Calculated properties

r²SCAN predicts that CsCl-type RuSi in Pm-3m has a Ru RMS displacement per axis at 0 K of 0.031 Å and a Si RMS displacement per axis at 0 K of 0.046 Å.
HISS+SOC predicts that the (001) surface of Y2Nb2C3 in C2/m (10.9 Å film) has a work function Φ of 3.77 eV.
r²SCAN gives LaCuO3 in No. 40 a highest polar LO phonon frequency of 678 cm-1.
r²SCAN gives V2Mo2Cr in No. 63 (remark: metallic, and in good metals electrons carry most of the heat) a B/G of 2.04, a longitudinal acoustic velocity of 6.13 km s⁻¹, a shear wave velocity of 3.34 km s⁻¹, a mean sound speed of 3.72 km s⁻¹, a T_D of 460 K and a κ_min of 1.2 W/(m·K).
r²SCAN gives the (111) surface of Heusler Co2FeGe in Fm-3m (ending in half a plane of Ge over Co) a mean in-plane tensile surface stress of 2.6 N/m.
r²SCAN gives Mo9TcGe2B4 in No. 8 (spin-restricted) a mass density of 9.34 g/cm3, a cohesive energy of the solid of 5.88 eV/atom and a density of states at the Fermi level of 0.604 per eV per atom.
DFT-LDA gives In_Fe (next to 3 Fe and 5 Si) in Fe11Si5 in No. 221 (x_In = 9.09%) an average DOS within approximately ±0.4 eV of the Fermi level of 0.892 states/eV per atom, a spin polarization ratio near the Fermi energy of -6.59 %, a total magnetic moment per cell of 14.85 Bohr magnetons and a maximum site-projected spin moment of 2.494 Bohr magnetons.
HSE gives Zr2AlC MAX phase a V/N of 17.2 A^3/atom.